{"formula": "Ti2HfSiC4", "sg": "#156", "xc": "PET-OMAD-S (machine-learned potential)", "volume of the conventional unit cell [Å³]": 102.9, "number of formula units Z": 1}
{"formula": "In7N2P3As2", "sg": "#44", "xc": "rSCAN", "volume of the conventional unit cell [Å³]": 645.9, "number of atoms in the cell": 28, "volume per atom [Å³]": 23.07}
{"formula": "BiInBa", "sg": "#194", "xc": "MACE-MPA-0 (machine-learned potential)", "volume of the conventional unit cell [Å³]": 231.7, "number of formula units Z": 2}
{"formula": "NiRuY2", "sg": "#225", "xc": "r2SCAN+rVV10", "volume of the conventional unit cell (Z = 4) [Å³]": 306.1}
{"formula": "VZrGe", "sg": "#129", "xc": "GGA-PBE", "volume of the conventional unit cell [Å³]": 102.1, "number of formula units Z": 2, "volume per atom [Å³]": 17.01}
{"formula": "B1 rubidium fluoride", "xc": "r2SCAN+U", "volume of the conventional unit cell (Z = 4) [Å³]": 179.0, "volume per atom [Å³]": 22.38}
{"formula": "Ti3WC4", "sg": "#25", "xc": "LDA", "volume of the conventional unit cell (8 atoms) [Å³]": 82.53}
{"formula": "Ge5Si3", "sg": "P3m1", "xc": "GFN1-xTB (tight binding)", "volume of the conventional unit cell [Å³]": 186.6, "number of formula units Z": 1}